Calculations on PdAu2Sn2Sb2 [C2/m, monoclinic] with r²SCAN yield a unit-cell volume of 325.6 Å³ and a number of atoms in the cell of 14.
With HSE, we obtain for VMoSi2C4 [P3m1] a unit-cell volume (Z = 1) of 87.84 Å³.
Calculations on diaspore-type Fe(OH)F with r²SCAN yield a unit-cell volume (16 atoms) of 156.3 Å³.
With EAM (force field), we obtain for WAg5 [R32, rhombohedral] a unit-cell volume (hexagonal axes) of 311.1 Å³ and a number of formula units Z of 3.
Calculations on CuBiSe2 [R3m, rhombohedral] with LDA yield a unit-cell volume (hexagonal axes, Z = 3) of 304.9 Å³ and a volume per atom of 25.41 Å³.
With PET-MAD-S 1.6 (machine-learned potential), we obtain for CsMg2Zn2Bi3 [R-3m] a unit-cell volume (hexagonal axes) of 768.4 Å³ and a number of formula units Z of 3.
With r2SCAN+U, we obtain for LuV2O6 [P-1] a unit-cell volume of 210.4 Å³ and a number of formula units Z of 2.
Calculations on cubic BAs [F-43m, cubic] with GGA-PBEsol yield a unit-cell volume of 109.1 Å³ and a number of formula units Z of 4.
Calculations on LaIr2B2 [Fddd, orthorhombic] with GGA-PBE yield a unit-cell volume of 618.8 Å³ and a number of atoms in the cell of 40.
Calculations on HfGeO4 [P-4m2] with SevenNet-0 (machine-learned potential) yield a unit-cell volume (Z = 1) of 65.12 Å³ and a volume per atom of 10.85 Å³.
With r²SCAN, we obtain for LaIr3 [R-3m, rhombohedral] a unit-cell volume (hexagonal axes, Z = 9) of 667.4 Å³.
With LDA, we obtain for AuCu2Sn3 [C2/m, monoclinic] a unit-cell volume (Z = 4) of 464.1 Å³.
Calculations on ZrTiO4 [I-4m2, tetragonal] with GGA-PBE yield a unit-cell volume of 157.6 Å³ and a number of atoms in the cell of 12.
Calculations on Pd2Au2Ag3 [C2/m, monoclinic] with PET-MAD-S 1.6 (machine-learned potential) yield a unit-cell volume (14 atoms) of 234.5 Å³.
Calculations on SrPt3B [P4mm, tetragonal] with PET-OMAD-S (machine-learned potential) yield a unit-cell volume (5 atoms) of 80.93 Å³.
With HSE, we obtain for PbAl2HfSe6 [R-3, rhombohedral] a unit-cell volume (hexagonal axes) of 797.8 Å³ and a number of formula units Z of 3.